| crystal | symmetry | functional | Weiss temperature [K] |
|---|---|---|---|
| RbZnCrCl6 | P312 | r2SCAN+U+rVV10 | -1.6 |
| NH4MnBr3 | P6_3 | r2SCAN+U+rVV10 | -96 |
| RbNa2Pa2O7 | I4/mmm | r2SCAN | 89 |
| K2CeMnO4 | P2/m | r2SCAN+U | 5.2 |